We ran r2SCAN on orthorhombic MgPd₈Sb₂ [Immm, #71] and found that its shear modulus is 45.9 GPa, its Young's modulus is 124 GPa, its Poisson ratio is 0.36, its density is 10.2 g/cm³, its hydrostatic bulk modulus is 142 GPa and its universal anisotropy index is 0.79.

We ran r2SCAN on the orthorhombic Lu₂O₅Ti(110) surface [Cmcm, #63] and found that its surface ionization energy is 5.80 eV.

We ran r2SCAN on monoclinic AuO [C2/c, #15] and found that its volume is 16.0 Å³/atom.

We ran the Bethe-Salpeter equation (on r²SCAN's bands, from G0W0's gap) on triclinic Al₂Ca₃GaGe₃KO₁₄ [P1, #1] and found that its calculated photon energy of the first bright exciton (counted from G0W0's gap) is 5.86 eV.

We ran r²SCAN with HSE06 band edges on a vacancy on the Ca sublattice (V(Ca)) in tetragonal CaMg₃N₄Si [I4₁/a, #88] (in the growth that favours it most) (remark: further charges may be stable) and found that its formation energy with Fermi level in mid gap is 2.31 eV.

We ran r2SCAN on orthorhombic Ag₂BaS₄Sn [I222, #23] and found that its calculated band gap is 0.81 eV. When it is measured, the band gap is 1.77 eV (orthorhombic, single crystal).

When GeSe(001) grown on monoclinic BiVO₄(010) is calculated with r²SCAN+rVV10 with HSE06 band edges, the valence offset (film less substrate) is 2.48 eV.

We ran r2SCAN on BaCa2F8 [C2/m] and found that its density is 3.79 g/cm³.

We ran r²SCAN+U on rhombohedral La₂MnO₆Sn [R-3, #148] and found that its field gradient Vzz (La) is 17.7 ×10²¹ V/m², its field gradient's asymmetry (La) is 0.00, its quadrupole coupling size (La) is 88.4 MHz, its highest NQR line (La) is 18.9 MHz, its field gradient Vzz (Mn) is 2.00 ×10²¹ V/m² and its field gradient's asymmetry (Mn) is 0.01.

When Si0.6875Ge0.3125/Si0.96875Sn0.03125 on Si(001) is calculated with HSE06 + SOC, the electron barrier from the first layer into the second is -0.112 eV, the hole barrier from the first layer into the second is 0.187 eV, the calculated first layer's gap is 0.896 eV and the calculated second layer's gap is 0.971 eV.

When N on the O site (N(O)) in tetragonal La₂O₅Pd₂ [P4₂/m, #84] (site 8k at 0.2 0.59 0.24) is calculated with r²SCAN with HSE06 band edges, the transition level above valence band (+1/0) is 0.52 eV, the transition level below conduction band (+1/0) is 2.36 eV, the transition level above valence band (0/-1) is 1.61 eV and the transition level below conduction band (0/-1) is 1.26 eV.

We ran r²SCAN+rVV10 and r²SCAN on rhombohedral Cs₄Se₉Sn₃Sr [R3, #146] and found that its strongest Raman line is 180 cm-1, its strongest Raman line percent of area is 31, its strongest Raman line efficiency is 2300 ×10⁻⁹ per cm per sr, its total Raman efficiency is 7500 ×10⁻⁹ per cm per sr and its mean electronic permittivity is 4.91.

When monoclinic InPaS₄Tl₂ [P2/m, #10] is calculated with r²SCAN+rVV10, the mean Bader charge (Tl) is 0.61 e, the mean Bader charge (In) is 0.73 e, the mean Bader charge (Pa) is 2.26 e and the mean Bader charge (S) is -1.05 e.

When Sr3Fe2O5 [Immm] (at 4 GPa) is calculated with HSE06, the volume is 14.0 Å³/atom.

When a neutral At interstitial in AlSeAt [C2/m] (36-atom cell, from the pure elements) is calculated with rVV10, the formation energy is 1.48 eV.

We ran r2SCAN on rhombohedral As₂MgZr [R-3m, #166] and found that its states at the Fermi level per eV per atom of its element (Zr 4d) is 0.30, its states at the Fermi level per eV per atom of its element (As 4s) is 0.002 and its states at the Fermi level per eV per atom of its element (As 4p) is 0.16.